Computed values

## scheelite-type MoBaO₄ [No. 88]
r2SCAN results
depth of the self-trapped electron's level: 1.96 eV
electron self-trapping energy: 0.88 eV